{"formula": "Na3AgCl4", "sg": "I4/mmm", "xc": "r²SCAN shifted to the HSE06 gap", "refractive index at 589 nm (E ⊥ c)": 1.72, "real part of the refractive index for E ∥ c at 589 nm": 1.70}
{"formula": "L12 Fe3Pt", "sg": "Pm-3m", "case": "Cu substituting for Fe, 1 in 24", "xc": "HISS", "remark": "doubtful: the cell isn't fully relaxed", "density of states N(E) averaged over approximately EF ± 0.4 eV [states/eV per atom]": 0.301, "spin polarization near the Fermi level [%]": -38.72, "cell spin magnetic moment [Bohr magnetons]": 75.45, "largest atomic spin magnetic moment [Bohr magnetons]": 3.437}
{"formula": "double perovskite OsCrSr2O6", "sg": "R-3, rhombohedral", "xc": "r²SCAN+U", "Os–O nearest-neighbor distance [Å]": 1.96, "Cr–O nearest-neighbor distance [Å]": 1.97, "Sr–O nearest-neighbor distance [Å]": 2.58}
{"formula": "Zn2CdMg2O5", "sg": "R-3m, rhombohedral", "case": "under uniaxial strain of +1.5% in the [1-100] direction", "xc": "PBEsol", "lowest zone-center optical phonon frequency (negative if imaginary) [cm^-1]": 70.89}